Simulation summary

monoclinic FeNb2Si2 [C2/m, monoclinic]
functional: r2SCAN
conventional cell volume (20 atoms): 286.0 Å³

CoGaNbO6 [C2]
functional: r2SCAN+U
unit cell volume: 219.6 Å³
number of atoms in the cell: 18